Task: estimate the r²SCAN result for monoclinic GaPtSr₂ [P2₁/m].
Answer: unit cell volume 231.9 Å³ and number of formula units Z 2

Q: What does MACE-MPA-0+D3(BJ) (machine-learned potential) give for rhombohedral O₉Se₄ [R-3]?
A: The unit cell volume (hexagonal axes, Z = 6) is 1039 Å³.

Q: What does r2SCAN+D3(BJ)-ATM give for triclinic C₁₂H₄I₄O₂S₄ [P-1]?
A: The unit cell volume is 443.6 Å³ and the number of formula units Z is 1.

Task: estimate the rVV10 result for MoPtS3Se [Pm].
Answer: unit cell volume 126.6 Å³, number of atoms in the cell 6 and volume per atom 21.10 Å³

Q: What does r²SCAN give for orthorhombic ordered In₁.₅Ga₄.₅Sn [Immm]?
A: The unit cell volume (28 atoms) is 609.0 Å³.

Task: estimate the HSE06 result for monoclinic Ce₂Co₂Ge₃Si₃ [C2].
Answer: unit cell volume 329.0 Å³, number of formula units Z 2 and volume per atom 16.45 Å³

Q: What does r2SCAN+rVV10 give for HgCd3Te4 [I-42m]?
A: The unit cell volume is 554.7 Å³ and the number of formula units Z is 2.

Q: What does r2SCAN+rVV10 give for cubic Cu₂NiSn [Fm-3m]?
A: The unit cell volume is 213.3 Å³ and the number of atoms in the cell is 16.

Task: estimate the AM05 result for cassiterite (stannic oxide).
Answer: unit cell volume (6 atoms) 73.42 Å³

Task: estimate the r2SCAN+U+rVV10 result for Cs2MgVCl6 [P-3m1].
Answer: unit cell volume (10 atoms) 272.3 Å³ and volume per atom 27.23 Å³

Task: estimate the r²SCAN result for rhombohedral ordered Sn₀.₃Si₀.₇ [R3m].
Answer: unit cell volume (hexagonal axes, 30 atoms) 728.0 Å³ and volume per atom 24.27 Å³

Task: estimate the rVV10 result for TiS2 [P42/nmc].
Answer: unit cell volume (6 atoms) 147.0 Å³